Computed values

r²SCAN gives a neutral Ga vacancy (site 3 of 5) in InGa5Sb6 (P3m1) (48-atom cell) a mean outward displacement of first-shell atoms from the defect site of -0.220 Å and a max. displacement of host atoms of 0.347 Å.
r2SCAN+rVV10 predicts that tin sesquiselenide (Sn2Se3) (R-3m, rhombohedral) has a G-modulus of 15.4 GPa, an E of 40.4 GPa, a Poisson's ratio (μ) of 0.31, a calculated density of 6.06 g/cm^3, a bulk modulus of 33.8 GPa and a universal elastic anisotropy index of 2.0.
r²SCAN gives ScNi5 (Cmmm, orthorhombic) an optical reflectivity R at 450 nm of 53 %, an optical reflectivity R at 550 nm of 58 %, an optical reflectivity R at 633 nm of 61 % and an optical reflectivity R at 650 nm of 61 %.
MEAM (force field) gives V5Pd (Cmmm, orthorhombic) (P = 4.5 GPa) (remark: doubtful: it relaxed to a cell whose proportions differ from the given one's by over 8%; without LO-TO splitting) an ω_max(Γ) of 302 cm^-1.
r2SCAN+U+rVV10 predicts that W2OF8 (P1, triclinic) (remark: without LO-TO splitting) has an ω_max(Γ) of 900 cm^-1.
HSE06+D3(BJ) predicts that NbWSSe3 (P3m1) (+1.6% biaxial strain in the (0001) plane) has a near-Fermi-level density of states (DOS, window half-width ≈ 0.2 eV) of 0.392 states/eV per atom, a strain energy of 7.169 meV/atom and an average in-plane normal stress (+ tensile, − compressive) of 3.885 GPa.
r2SCAN+SOC predicts that Cs2Sn(IO3)6 (R-3, rhombohedral) has a valence-band spin-splitting energy of 0.00 meV, a valence-band spin-splitting coefficient α of 0.00 eV Å, a spin-splitting energy ΔE (CB) of 0.00 meV and a conduction-band spin-splitting constant α of 0.00 eV Å.
r²SCAN predicts that a S-on-Se substitution (next to 2 Al) in LaAlSe3 (C2/m, monoclinic) (sublattice concentration 1/18) has a unit-cell edge length a of 12.73 Å, a unit-cell edge length b of 9.214 Å, a unit-cell edge length c of 4.507 Å, a ⟨d⟩ from the doped site to its 2 NNs of 2.303 Å and an atomic volume change ΔΩ/Ω0 of -0.765 %.
r2SCAN+U gives Cs2LiNpI6 (R-3m, rhombohedral) an avg. Bader vol. (Cs) of 45.1 Å^3, an avg. Bader vol. (Li) of 4.2 Å^3, an avg. Bader vol. (Np) of 23.0 Å^3 and an avg. Bader vol. (I) of 55.3 Å^3.
r2SCAN+rVV10 gives amorphous Hf84Mg16 oxide (remark: a learned potential made the glass) a k_min(300 K) in the Cahill-Pohl model of 0.93 W/mK, a high-temperature minimum thermal conductivity (Cahill model) of 1.0 W/mK, a compressional wave velocity of 4.81 km/s and a transverse sound velocity vt of 2.52 km/s.
HSE predicts that niobium(II) sulfide (NbS) (P-6m2, hexagonal) (remark: without LO-TO splitting) has an ω_max(Γ) of 382 cm^-1.
r²SCAN predicts that Zr2V3W (R-3m, rhombohedral) has a DOS at the Fermi level of 1.37 per eV per atom.
LDA gives Cu2ZnCl4 (P-42m, tetragonal) a min. optical phonon freq. at Γ (imag. as negative) of 61.91 cm^-1.
r2SCAN+rVV10 with HSE06 band edges predicts that tetragonal CdSnAs2 (101) on a monoclinic Al2O3 (100) substrate has a valence band offset ΔEv (positive if lower in Al2O3) of 2.92 eV and a conduction band offset ΔEc (positive if lower in Al2O3) of -3.53 eV.
r²SCAN predicts that chalcopyrite silver gallium disulfide (I-42d, tetragonal) has a Frohlich constant for electrons of 0.404, an Eb (electron polaron) of 15 meV, a m*_pol (electron) of 0.19 mₑ, a hole polaron coupling constant (Froehlich alpha) of 0.854, a h⁺ polaron binding energy of 33 meV and a mean polar LO phonon energy of 38 meV.
r²SCAN gives ZnSnAsP (I2_12_12_1, orthorhombic) a mean atomic volume of 23.9 Å^3/atom.
r2SCAN+rVV10 shifted to the HSE06 gap predicts that Cu2MgSiTe4 (I-42m, tetragonal) has a calculated absorption threshold measured from the band-gap energy of 0.13 eV, a direct-transition absorption onset at α = 10 × 10⁴ cm⁻¹ of 2.18 eV, an α at 589 nm (direct transitions only) of 7.0 per μm and a limiting efficiency of a 0.5-micrometre-thick solar cell based on the direct absorption spectrum of 26.1 %.
r²SCAN predicts that Ta3In (P4/mmm, tetragonal) (+2.4% equibiaxial strain in (100), other strain components zero) has an average nearest-neighbour interatomic distance of 2.905 Å, a shortest Ta nearest-neighbour distance of 2.860 Å and a maximum first-shell bond length around tantalum of 3.513 Å.
r2SCAN+SOC gives electrons in HgCd3S4 (Pmn21) a thermoelectric power (TEP) at 900 K with doping of 1e+18 per cubic centimetre of -388 μV/K, a thermoelectric power (TEP) at 900 K with doping of 1e+19 per cubic centimetre of -202 μV/K and a thermoelectric power (TEP) at 900 K with doping of 1e+20 per cubic centimetre of -73 μV/K.
r²SCAN predicts that MgCu2-type SrAl2 (Fd-3m) has a compression modulus of 52 GPa.
r²SCAN gives LaAg2Si2 (P4/nmm, tetragonal) an ε′(633 nm) of 2.9 and an imaginary part of the dielectric constant at a wavelength of 633 nm of 21.
r²SCAN gives Ca3Al3N5 (P-1) (at 300 K) a κph of 5.3 W/mK, a monoisotopic lattice thermal conductivity of 5.3 W/mK, a lattice thermal conductivity including grain-boundary scattering (100 nm grains) of 3.6 W/mK, a lattice heat diffusivity of 2.4 mm²/s, a volumetric specific heat at constant volume of 2.26 MJ/(m³ K) and a heat-capacity-weighted phonon–phonon linewidth in per cent of frequency of 1.6.
HSE12 predicts that TiNbRu2 (P4/mmm, tetragonal) has a Debye temperature derived from elastic moduli of 478.6 K.
r2SCAN+rVV10 predicts that Ba2TeF2 (I4/mmm, tetragonal) (for T = 600 K) has a lattice thermal conductivity along the a axis within a single 100 nm grain of 1.8 W/mK, a phonon thermal conductivity in the b direction inside one 100 nm grain of 1.8 W/mK and an intragranular κ_lat along the c axis (grain size 100 nm) of 0.94 W/mK.
r²SCAN predicts that MnRhAs2 (Pmn2_1, orthorhombic) has a Mn 3d projected DOS at the Fermi level (states/eV per Mn atom) of 0.34, a Rh 4d projected DOS at the Fermi level (states/eV per Rh atom) of 0.47, an As 4s projected DOS at the Fermi level (states/eV per As atom) of 0.051 and an As 4p projected DOS at the Fermi level (states/eV per As atom) of 0.27.
r²SCAN gives Sr2YPt4Ge3 (P-4m2, tetragonal) a color coordinate L* of 73, an a* value of -2, a CIELAB yellow-blue coordinate b* of 4 and a CIE 1976 a,b chroma of 4.
r²SCAN gives Au2Cd3 (R-3m, rhombohedral) a net spin moment of 0.00 μB per atom.
LDA gives alpha-oxygen (P = 4.5 GPa) a min. optical phonon freq. at Γ (imag. as negative) of 213.7 cm^-1.
r²SCAN gives a neutral vacant Ag site in argyrodite-type Ag7TaS6 (Pc, monoclinic) (2a site (0.44, 0.14, 0.94), Ag-rich conditions) a defect formation enthalpy ΔHf of 0.68 eV.
r²SCAN predicts that the (110) surface plane of DyZn12 (I4/mmm, tetragonal) (top layer a half layer of Zn, then 2 Zn and DyZn2) has a WF of 4.28 eV.
r²SCAN gives SiCN:H glass (41 at.% Si, 31 at.% C, 13 at.% N and 15 at.% H, density 2.603 g/cm³) (remark: a learned potential made the glass) an ε(0) of 9.614.
r²SCAN gives the (0001) surface of Pd6Pt3AsTe17 (P3m1) (slab: large) a ΔE_H* (r2SCAN) of -0.13 eV, a ΔE_S* (r2SCAN) of 0.11 eV and an E_ads(H) − E_ads(S) (r2SCAN) of -0.24 eV.